Crystal; Space group; Method; Remark; Formation energy referenced to the Fm-3m phases of NaCl and LiCl [meV per atom]
ordered Na0.25Li0.75Cl; Pm-3m; rSCAN; doubtful: it includes the strain energy of another functional's geometry; 30.84